Ba3Ho2Cu2PtO10 (space group C2/m)
functional: r²SCAN
K_0: 119 GPa

RhPdPtSn intermetallic (space group Pmmm)
functional: r²SCAN
K_0: 203 GPa

CsNa₄H₅ (cesium sodium hydride) (space group C2/m)
functional: PET-MAD-S 1.6 (machine-learned potential)
K_0: 14 GPa

Hf₂TiS₂Se₄ (space group P-3m1)
functional: rVV10
K_0: 37 GPa

Li₂Fe₂Si₄O₁₁ (space group P-1)
functional: r²SCAN+U
K_0: 85 GPa

GeO₂N (space group Pm)
functional: r²SCAN+rVV10
K_0: 26 GPa

cubic NaClO₃
functional: revPBE
K_0: 17 GPa
lab value: bulk modulus 25.89 GPa (cubic, 298 K, adiabatic, from single-crystal constants, resonance)

SrLaAgGe (strontium lanthanum silver germanide) (space group F-43m)
functional: r²SCAN
K_0: 50 GPa

TiRuP (titanium ruthenium phosphide) (space group Pnma)
functional: r²SCAN
K_0: 232 GPa

HfZr₅Si₄ (hafnium zirconium silicide) (space group P4/m)
functional: r²SCAN
K_0: 140 GPa

Ag₄SiGeSeS₅ (space group Cm)
functional: SevenNet-l3i5 (machine-learned potential)
K_0: 49 GPa

Ag₂CuSiTe₄ (space group I-4)
functional: r²SCAN+rVV10
K_0: 54 GPa

Ag2NiInF7 (space group Imma)
functional: r²SCAN+U
K_0: 77 GPa

CrCoRuGe (chromium cobalt ruthenium germanide) (space group F-43m)
functional: r²SCAN
K_0: 225 GPa

Ca2ZrS4 (space group Pnma)
functional: r²SCAN+rVV10
K_0: 65 GPa

Mg₄MnSe₅ (magnesium manganese selenide) (space group I-4)
functional: r²SCAN+rVV10
K_0: 52 GPa